Calculated properties

trigonal BiTiSbO6 [P-31c, No. 163] was studied in r²SCAN, where its convex hull distance ΔE_hull equals 27 meV/atom, its crystal binding energy relative to isolated atoms equals 5.04 eV per atom, its mass per unit volume equals 6.70 g/cm³ and its formation energy per atom including spin-orbit coupling equals -2.027 eV per atom.
Within r2SCAN+rVV10, a tetragonal ZnInGaSe4(1 1 0) slab [I-4, No. 82] (remark: may be polar) is found to have a surface energy σ of 0.71 J/m^2.